Simulation summary

[r2SCAN] Zr2Co [I4/mcm]: spin magnetic moment of Zr = 0.02 Bohr magnetons, spin magnetic moment of Co = 0.54 Bohr magnetons